DFT results

Crystal; Space group; System; lab value; Method; Remark; Result
Zr4Ge2CN; P-3m1; -; -; PET-OMat-S (machine-learned potential); -; lowest ω_opt(Γ) (< 0 if imaginary) 76.62 cm-1
Ca2Ni3Zn; P63/mmc, No. 194; -; -; r²SCAN; -; "real part of the relative permittivity at 633 nm -6.6; Im(ε) at 633 nm 18"
PuNi3-type Ir3Nd; -; -; -; r²SCAN; -; enthalpy of formation -0.6 eV atom⁻¹
chalcopyrite BeN2Si; -; N_Si center; -; r2SCAN with HSE06 band edges; -; free-to-bound emission linewidth at 300 K (hole capture in charge state 0) 0.67 eV
SrGeO3(10-1) deposited on SiO2(001) [I-42d], coincidence cell 2; -; -; -; r2SCAN+rVV10; -; "minimum interfacial distance 1.62 Å; interface dipole Δ -2.28 eV"
hexagonal Al4C4Si; -; V_C center, Wyck. 2b, frac. coords. 1/3 2/3 0.98; -; r2SCAN with HSE06 band edges; further charges may be stable; "double donor level (2+/1+) above Ev 1.50 eV; double donor level (2+/1+) below Ec 0.44 eV; donor level (1+/0) above Ev 1.74 eV; donor level (1+/0) below Ec 0.19 eV"
Ba3Ag2Zn2Sb4; P-3m1; -; -; r2SCAN+rVV10; -; calculated band gap including spin-orbit coupling 0.00 eV
AgCaP; P-62m, No. 189; CB electrons; -; HSE06 + spin-orbit coupling; -; "peak thermoelectric power factor per relaxation time at 300 K 0.97 ×10¹⁰ W/(m K² s); peak thermoelectric power factor per relaxation time at 600 K 2.6 ×10¹⁰ W/(m K² s); peak thermoelectric power factor per relaxation time at 900 K 5.9 ×10¹⁰ W/(m K² s)"
Li16N8OTa2(10-14) slab; R-3, No. 148; outermost layer Li2N, subsurface Li, from the bulk band edges; -; HSE06; -; conduction band minimum below the vacuum level -0.1 eV
CrN4NbTi2; I-4m2, No. 119; -; -; PBEsol; -; "DOS within ~0.2 eV of EF 0.500 states/eV per atom; electron spin polarization in an energy window around EF 15.40 %; maximum atom-resolved spin moment 2.273 Bohr magnetons"
Zr2CS; R3m; -; -; SCAN; -; enthalpy of formation -1.6 eV atom⁻¹
Ca2La3; R-3m; -; -; r²SCAN; -; "real part of the relative permittivity at 633 nm -11; Im(ε) at 633 nm 16"
β-N4Si3; -; [0001]–[11-20] shear strain: +2.25%; N4Si3 (β, P63/m): refractive index = 2.05 (at 589 nm, least principal value, depends strongly on additives or impurities); HSE06+BSE; -; RI at 589 nm (incl. excitons) 2.145
monoclinic Ba2BiO6Ta; -; CB electrons; -; HSE06 + spin-orbit coupling; -; "peak thermoelectric power factor per relaxation time at 300 K 10 ×10¹⁰ W/(m K² s); peak thermoelectric power factor per relaxation time at 600 K 32 ×10¹⁰ W/(m K² s); peak thermoelectric power factor per relaxation time at 900 K 52 ×10¹⁰ W/(m K² s)"
ordered Mg0.5Hg0.5Se; Cm, No. 8; -; -; r2SCAN+rVV10 shifted to the HSE06 gap; -; "calculated absorption onset relative to the band gap 0.09 eV; absorption threshold for vertical transitions at α = 10 μm⁻¹ 2.52 eV; absorption coefficient at 589 nm from direct transitions 6.1 per μm; ideal solar conversion efficiency of a 0.5 micron thick PV cell without phonon-assisted absorption 29.2 %"
Ti2Ta3Mo4; P-3m1; -; -; r²SCAN; -; "number of electrons in occupied 3d states per Ti atom 2.8; Ti 3d-band center vs. EF (occupied states) -1.46 eV; number of electrons in occupied 5d states per Ta atom 4.0; Ta 5d-band center vs. EF (occupied states) -1.95 eV; number of electrons in occupied 4d states per Mo atom 5.4; Mo 4d-band center vs. EF (occupied states) -1.89 eV"